DFT results

Sc2WRu3 (No. 164), 99Ru Mössbauer spectroscopy
functional: r2SCAN
average isomer shift relative to Ru metal: -0.05 mm/s

Y2Ru5GeB2 (No. 127), 99Ru Mössbauer spectroscopy
functional: r2SCAN
average isomer shift relative to Ru metal: -0.32 mm/s

Ru4Ga3Al (No. 47), 99Ru Mössbauer spectroscopy
functional: r2SCAN
average isomer shift relative to Ru metal: -0.53 mm/s

Zr2MoRu5B2 (No. 127), 99Ru Mössbauer spectroscopy
functional: r2SCAN
average isomer shift relative to Ru metal: -0.10 mm/s

NbRu (No. 51), 99Ru Mössbauer spectroscopy
functional: r2SCAN
average isomer shift relative to Ru metal: 0.03 mm/s

Nb3CrRu2 (Cmmm), 99Ru Mössbauer spectrum
functional: r2SCAN
average isomer shift relative to Ru metal: 0.07 mm/s

La8Ru3Ir2 (No. 12), 99Ru Mössbauer spectroscopy
functional: r2SCAN
average isomer shift relative to Ru metal: 0.19 mm/s

ScNb2Ru5B2 (Cmmm), 99Ru Mössbauer spectrum
functional: r2SCAN
average isomer shift relative to Ru metal: -0.12 mm/s

Y2Co3Ru3B4 (No. 10), 99Ru Mössbauer spectroscopy
functional: r2SCAN
average isomer shift relative to Ru metal: -0.13 mm/s

Hf3Ru5B2 (P4/mbm), 99Ru Mössbauer spectrum
functional: r2SCAN
average isomer shift relative to Ru metal: -0.17 mm/s